Calculated properties

Compound; Space group; Method; Remark; Mean distance from the In site to its first shell of neighbours [Å]
In3BN3P; Cm, no. 8; r²SCAN; doubtful: the result may have an error that comes from the set-up or the analysis; 2.201